DFT results

perovskite GdO$_3$Sc, (100) surface, 2 O termination above GdO, from the bulk band edges
functional: r²SCAN
conduction band minimum below the vacuum level: 1.78 eV

Rb2TeO2F4 in C2/m, (110) surface, 5.2 Å film
functional: r²SCAN+D4
conduction band minimum below the vacuum level: 1.64 eV

O$_3$S in P2$_1$/c, No. 14, (001) surface, O termination above O and SO, from the bulk band edges
functional: HSE06
conduction band minimum below the vacuum level: 3.10 eV

tetragonal perovskite O$_3$SrZr, (001) surface, ZrO$_2$ termination above SrO, from the bulk band edges
functional: HSE06
conduction band minimum below the vacuum level: 0.88 eV

GeSi$_2$ in I4$_1$/amd, No. 141, (110) surface, 9.6 Å film, hydrogen-capped
functional: optPBE-vdW
conduction band minimum below the vacuum level: 3.75 eV

Ag$_2$BaS$_4$Ti in I222, No. 23, (001) surface, Ag termination above 2 S, from the bulk band edges
functional: HSE06
conduction band minimum below the vacuum level: 3.94 eV

Cl$_2$Co$_2$O$_3$Te in P2$_1$/m, No. 11, ultrathin sheet, 1 layer
functional: HSE06
conduction band minimum below the vacuum level: 4.74 eV

AgCaLaTe$_3$ in P2$_1$/m, No. 11, (010) surface, 8.7 Å film
functional: TASK
conduction band minimum below the vacuum level: 2.94 eV

HfZrSn2S8, (100) film, about 12 Å thick
functional: optB88-vdW
conduction band minimum below the vacuum level: 5.84 eV

Cl$_4$MnRb$_2$ in I4/mmm, No. 139, (101) surface, half a layer of Cl termination above Rb, from the bulk band edges
functional: r²SCAN+U+rVV10
conduction band minimum below the vacuum level: 1.28 eV

In2GaNSb2 in P3m1, (11-20) surface, 4.1 Å film
functional: r²SCAN
conduction band minimum below the vacuum level: 3.61 eV

AsBeGeP in I2$_1$2$_1$2$_1$, No. 24, (110) surface, As termination above BeGe, from the bulk band edges
functional: r²SCAN
conduction band minimum below the vacuum level: 4.32 eV

Lu$_2$O$_6$W in P2/c, No. 13, (013) surface, half a layer of O termination above O, from the bulk band edges
functional: r²SCAN
conduction band minimum below the vacuum level: 3.58 eV

AgBO$_2$ in I$\bar{4}$2d, No. 122, (110) surface, 14.8 Å film
functional: r²SCAN
conduction band minimum below the vacuum level: 4.06 eV

AgF$_6$FeK in C2, No. 5, (100) surface, 8.8 Å film
functional: GGA-PBEsol
remark: doubtful: the cells may be in different spin or electronic states, so their differences needn't come from the stated change
conduction band minimum below the vacuum level: 6.54 eV

NaH in Fm-3m, (001) surface, 9.6 Å film
functional: GGA-PBEsol
conduction band minimum below the vacuum level: 0.96 eV

LuTeH in P-6m2, (11-20) surface, 5.8 Å film
functional: r²SCAN
conduction band minimum below the vacuum level: 3.37 eV

BaSeSrTe in R3m, No. 160, (10$\bar{1}$1) surface, half a layer of Ba termination above Se, from the bulk band edges
functional: r²SCAN+rVV10
conduction band minimum below the vacuum level: 1.53 eV

Cu$_2$F$_8$Zr in I222, No. 23, (001) surface, 2 F termination above Cu and 2 F, from the bulk band edges
functional: r²SCAN
conduction band minimum below the vacuum level: 5.76 eV

Bi3AlO6 in Cmc21, (130) surface, ending in O over Bi, from the bulk band edges
functional: r²SCAN
conduction band minimum below the vacuum level: 2.48 eV

SeV in P6$_3$/mmc, No. 194, (10$\bar{1}$2) surface, Se termination above 2 V, from the bulk band edges
functional: r²SCAN
conduction band minimum below the vacuum level: 3.11 eV

malayaite (CaO$_5$SiSn), (11$\bar{2}$) surface, O termination above O and O, from the bulk band edges
functional: r²SCAN
conduction band minimum below the vacuum level: 4.34 eV

IrO$_9$P$_3$ in P$\bar{1}$, No. 2, (010) surface, half a layer of O termination above half a layer of Ir, half a layer of O and O, from the bulk band edges
functional: HSE06
conduction band minimum below the vacuum level: 4.27 eV

As$_2$InO$_8$Sc in I$\bar{4}$m2, No. 119, (110) surface, 2 O termination above ScAs, from the bulk band edges
functional: HSE06
conduction band minimum below the vacuum level: 4.72 eV

ordered Sn$_{0.25}$Si$_{0.25}$Ge$_{0.5}$ in Imm2, No. 44, (110) surface, 11.8 Å film, hydrogen-capped
functional: r²SCAN+rVV10
conduction band minimum below the vacuum level: 3.49 eV

Cl$_2$F$_2$La$_2$Se in R$\bar{3}$m, No. 166, ultrathin sheet, 2 layers
functional: r²SCAN+D3(BJ)
conduction band minimum below the vacuum level: 3.96 eV

ordered Ba$_{0.75}$Sr$_{0.25}$S in P4/mmm, No. 123, (110) surface, Ba$_3$SrS$_4$ termination above Ba$_3$SrS$_4$, from the bulk band edges
functional: r²SCAN+rVV10
conduction band minimum below the vacuum level: 2.14 eV

C$_3$GaNSi$_3$ in Pm, No. 6, (10$\bar{1}$) surface, C termination above Si, from the bulk band edges
functional: HSE06
conduction band minimum below the vacuum level: 3.21 eV

ordered HfSe$_{1.2}$Te$_{0.8}$, ultrathin sheet
functional: HSE06
conduction band minimum below the vacuum level: 4.70 eV

Ag$_2$MnO$_6$Te in R3, No. 146, (0001) surface, Ag termination above 3 O and Te, from the bulk band edges
functional: r²SCAN+U
conduction band minimum below the vacuum level: 3.80 eV

GaSb in P4$_2$/mnm, No. 136, (001) surface, 4.3 Å film
functional: HSE06
conduction band minimum below the vacuum level: 3.72 eV
measured: GaSb (F-43m): surface electron affinity = 4.06 eV (approximate value)

O$_2$Pt, ultrathin sheet
functional: optB88-vdW
conduction band minimum below the vacuum level: 5.76 eV